Simulation summary

## cubic La-Rh-In compound La3RhIn4 (Im-3m)
BEEF-vdW results
volume of the conventional unit cell: 458.6 Å³
number of atoms in the cell: 16

## VO2 (I41/amd)
GGA-PBE results
volume of the conventional unit cell: 132.3 Å³
number of formula units Z: 4

## orthorhombic Y-Cu-Al compound Y2Cu2Al (Cmmm)
r²SCAN results
volume of the conventional unit cell (Z = 2): 202.2 Å³

## WS3 (Imma)
GGA-PBE results
volume of the conventional unit cell: 314.7 Å³
number of atoms in the cell: 16

## rhombohedral scandium aluminum gallium oxide (ScAl2GaO6) (R3)
GGA-PBEsol results
volume of the conventional unit cell (hexagonal axes): 287.0 Å³
number of atoms in the cell: 30
volume per atom: 9.566 Å³

## CdHg2ZnTe4 (Pmm2)
r²SCAN0 results
volume of the conventional unit cell: 264.1 Å³
number of formula units Z: 1

## rhombohedral LiTa2Co2CuAl2 (R3m)
r²SCAN results
volume of the conventional unit cell (hexagonal axes, Z = 3): 313.2 Å³
volume per atom: 13.05 Å³

## tetragonal titanium vanadium arsenide (TiVAs) (I4/mmm)
r²SCAN results
volume of the conventional unit cell: 178.2 Å³
number of formula units Z: 4

## tetragonal Co-Cu compound Co2Cu (I4/mmm)
MACE-MPA-0 (machine-learned potential) results
volume of the conventional unit cell: 68.02 Å³
number of atoms in the cell: 6

## trigonal zinc tin arsenide (Zn2Sn4As5) (P-3m1)
r²SCAN+rVV10 results
volume of the conventional unit cell (Z = 1): 245.3 Å³

## cubic Mn-Co compound MnCo2 (Fd-3m)
GGA-PBEsol results
volume of the conventional unit cell: 281.3 Å³
number of atoms in the cell: 24
volume per atom: 11.72 Å³

## monoclinic IrNTe (P2_1/c)
revTPSS results
volume of the conventional unit cell: 184.8 Å³
number of atoms in the cell: 12

## rhombohedral Sr-Mg-Zn compound SrMgZn2 (R-3m)
r²SCAN results
volume of the conventional unit cell (hexagonal axes): 304.5 Å³
number of formula units Z: 3

## monoclinic gadolinium bismuth oxide (Gd3BiO3) (C2/m)
r²SCAN results
volume of the conventional unit cell: 549.6 Å³
number of formula units Z: 4
volume per atom: 19.63 Å³

## tetragonal hafnium zirconium carbide (HfZrC2) (P4/mmm)
r²SCAN results
volume of the conventional unit cell (4 atoms): 51.03 Å³
volume per atom: 12.76 Å³

## HfW3Al2C2 (P3m1)
r²SCAN results
volume of the conventional unit cell (Z = 1): 110.9 Å³

## RbNaZnS2 (C2/c)
r²SCAN+D4+SOC results
volume of the conventional unit cell (Z = 4): 502.0 Å³

## HfZr3Se8 (Amm2)
GGA-PBEsol results
volume of the conventional unit cell: 556.5 Å³
number of atoms in the cell: 24

## NiPS (P21/c)
r²SCAN results
volume of the conventional unit cell (Z = 4): 173.7 Å³

## orthorhombic hafnium tantalum silicide (HfTaSi) (Ima2)
PET-OMAD-S (machine-learned potential) results
volume of the conventional unit cell (12 atoms): 202.8 Å³

## tetragonal Hf4Te3Se (I4mm)
HSE06+D3(BJ) results
remark: doubtful: it relaxed to a cell whose proportions differ from the given one's by over 8%
volume of the conventional unit cell: 341.4 Å³
number of atoms in the cell: 16
volume per atom: 21.34 Å³

## K2NiF4-type K2MgF4
r²SCAN results
volume of the conventional unit cell (14 atoms): 205.8 Å³

## Ca2HfZrSb2P2 (P2/m)
GGA-PBEsol results
volume of the conventional unit cell: 190.6 Å³
number of formula units Z: 1

## monoclinic rhodium rhenium arsenide (Rh3ReAs4) (Pm)
PET-OMAD-S (machine-learned potential) results
volume of the conventional unit cell: 123.2 Å³
number of formula units Z: 1